r²SCAN+rVV10 run on monoclinic RbHgIF2 (space group P21/m, no. 11) finished: unit cell volume (10 atoms) = 269.3 Å³